First-principles data

Calculations on Mg3VNi2 (Fd-3m) with r2SCAN yield an energy above the ground-state hull of 0.0 meV atom⁻¹, an E_coh of 3.33 eV per atom, a density of states at the Fermi level of 0.29 per eV per atom, a γ_bare of 4.14 mJ/(mol K²) and a mass per unit volume of 4.31 g/cm³.
Calculations on Au2Al with Pb on 3 of 8 Al sites with r2SCAN (remark: it fails the test of stability) yield a (V_compound − V_elements)/V_elements of 3.60 %, a formation enthalpy of -0.1922 eV/atom and an E_hull (compound itself excluded from the hull) of 0.0333 eV/atom.
With r2SCAN, we obtain for YMgRh2Ge2 (P-3m1) an energy above the ground-state hull of 15 meV atom⁻¹, an E_coh of 4.91 eV per atom, a density of states at the Fermi level of 0.42 per eV per atom, a γ_bare of 5.94 mJ/(mol K²) and a mass per unit volume of 7.37 g/cm³.
Calculations on La3BiO2 (I4/mmm) with r2SCAN yield an energy above the ground-state hull of 96 meV atom⁻¹, an E_coh of 5.71 eV per atom, a density of states at the Fermi level of 0.63 per eV per atom, a γ_bare of 8.94 mJ/(mol K²), a mass per unit volume of 7.60 g/cm³ and a heat of formation with spin-orbit effects included of -2.408 eV per atom.
Calculations on MoZn7 (Fm-3m) with r²SCAN, quasi-harmonic to first order, at constant pressure, with the electrons' part, if any yield a C_P (r²SCAN, T = 300 K) of 198.4 J/(mol K).
With r²SCAN+rVV10, we obtain for RbKHg2As2 (P-3m1) an energy above the ground-state hull of 0.0 meV atom⁻¹, an E_coh of 2.01 eV per atom, a density of states at the Fermi level of 0.03 per eV per atom, a γ_bare of 0.48 mJ/(mol K²), a mass per unit volume of 6.20 g/cm³ and a heat of formation with spin-orbit effects included of -0.472 eV per atom.
With r²SCAN+rVV10, we obtain for amorphous germanium-antimony-selenium (12 at.% Ge, 34 at.% Sb and 54 at.% Se) (remark: a learned potential made the glass) a S_vib at T = 300 K of 5.28 k_B per atom and a ZPVE of 23.1 meV atom⁻¹.
Calculations on Sr2Mn3(HPO4)2(PO4)2 (P21/c) with r²SCAN+U yield a C_V at 50 K of 86 J/(mol K), a C_V at 100 K of 208 J/(mol K), a C_V at 200 K of 348 J/(mol K), a C_V at 298 K of 435 J/(mol K), a C_V at 600 K of 567 J/(mol K) and a C_V at 1000 K of 624 J/(mol K).
With PET-OMat, by thermodynamic integration, we obtain for SmMgAu4Al5 (I-4m2) a m.p. (universal ML force field) of 802 K, a melting enthalpy ΔH_m from a foundation-model potential of 136 kJ/mol and a solid-to-liquid volume change predicted by a foundation-model potential of -1.2 %.
With PBEsol+DMFT, we obtain for Hf4Ru3Co (Pmmm) a γ_el of 16.736 mJ/(mol K²).
Calculations on Y2Co5Cu5 (Pmmm) with r2SCAN yield an energy above the ground-state hull of 54 meV atom⁻¹, an E_coh of 4.37 eV per atom, a density of states at the Fermi level of 0.49 per eV per atom, a γ_bare of 13.8 mJ/(mol K²) and a mass per unit volume of 7.75 g/cm³.
Calculations on ScNi3Ga2 (P63/mmc) with r2SCAN yield an energy above the ground-state hull of 0.0 meV atom⁻¹, an E_coh of 4.50 eV per atom, a density of states at the Fermi level of 0.45 per eV per atom, a γ_bare of 6.36 mJ/(mol K²) and a mass per unit volume of 7.45 g/cm³.
Calculations on Pt2SnBi2 (P21/m) with r²SCAN+rVV10 yield an energy above the ground-state hull of 72 meV atom⁻¹, an E_coh of 4.50 eV per atom, a density of states at the Fermi level of 0.38 per eV per atom, a γ_bare of 4.45 mJ/(mol K²), a mass per unit volume of 12.36 g/cm³ and a heat of formation with spin-orbit effects included of -0.277 eV per atom.
With r2SCAN, we obtain for Ba2GeSi3O10 (P21) a C_V at 50 K of 62 J/(mol K), a C_V at 100 K of 130 J/(mol K), a C_V at 200 K of 219 J/(mol K), a C_V at 298 K of 274 J/(mol K), a C_V at 600 K of 350 J/(mol K) and a C_V at 1000 K of 379 J/(mol K).
With r2SCAN, we obtain for Ca(NH2)2 (P21/c) a lattice vibrational entropy at 50 K of 6.3 J/(mol K), a lattice vibrational entropy at 100 K of 23.8 J/(mol K), a lattice vibrational entropy at 200 K of 65.8 J/(mol K), a lattice vibrational entropy at 298 K of 101.5 J/(mol K), a lattice vibrational entropy at 600 K of 179.9 J/(mol K) and a lattice vibrational entropy at 1000 K of 247.1 J/(mol K).
With r2SCAN, we obtain for YScAg4 (C2/m) an energy above the ground-state hull of 9 meV atom⁻¹, an E_coh of 3.57 eV per atom, a density of states at the Fermi level of 0.39 per eV per atom, a γ_bare of 5.46 mJ/(mol K²) and a mass per unit volume of 7.86 g/cm³.
Calculations on Ti2TaOs (P4/mmm) with PBEsol+DMFT yield a γ_el of 8.776 mJ/(mol K²).
With r2SCAN, we obtain for InGa2CrS6 (C2/c) a C_V at 50 K of 54 J/(mol K), a C_V at 100 K of 123 J/(mol K), a C_V at 200 K of 197 J/(mol K), a C_V at 298 K of 223 J/(mol K), a C_V at 600 K of 242 J/(mol K) and a C_V at 1000 K of 247 J/(mol K).
Calculations on LaAg2GeSi (I4mm) with r2SCAN yield an energy above the ground-state hull of 0.0 meV atom⁻¹, an E_coh of 4.14 eV per atom, a density of states at the Fermi level of 0.24 per eV per atom, a γ_bare of 2.85 mJ/(mol K²) and a mass per unit volume of 7.44 g/cm³.
Calculations on Ca2Ga3Ge (Pmm2) with r2SCAN yield an energy above the ground-state hull of 3 meV atom⁻¹, an E_coh of 3.37 eV per atom, a density of states at the Fermi level of 0.25 per eV per atom, a γ_bare of 3.54 mJ/(mol K²) and a mass per unit volume of 4.43 g/cm³.
With PBEsol+DMFT, we obtain for Ti2MnFe (P4/mmm) a γ_el of 13.820 mJ/(mol K²).
Calculations on BaSr2FeO5 (Immm) with r²SCAN+U yield an energy above the ground-state hull of 39 meV atom⁻¹, a density of states at the Fermi level of 0.40 per eV per atom, a γ_bare of 8.55 mJ/(mol K²) and a mass per unit volume of 5.56 g/cm³.
With r2SCAN, we obtain for ScTaIr6 (P4/mmm) an energy above the ground-state hull of 0.0 meV atom⁻¹, an E_coh of 7.56 eV per atom, a density of states at the Fermi level of 0.71 per eV per atom, a γ_bare of 13.44 mJ/(mol K²), a mass per unit volume of 19.18 g/cm³ and a heat of formation with spin-orbit effects included of -0.717 eV per atom.
Calculations on CoAuCuBi3 (P-3m1) (-0.8% biaxial strain in the (11-20) plane) with PBEsol+DMFT yield a γ_el of 10.806 mJ/(mol K²).